Computed values

Sc₀.₆₅In₀.₃₅NbO₄ in P2/c, random solid solution by r2SCAN → mean atomic volume 12 Å^3/atom
Ba₃Sc₂P₄ in Pnma by r2SCAN → mean atomic volume 31 Å^3/atom
Ti₂Fe₃Ga in P6₃/mmc by r2SCAN → mean atomic volume 13 Å^3/atom
BaPt₂Ga₅ in Immm by r2SCAN → mean atomic volume 20 Å^3/atom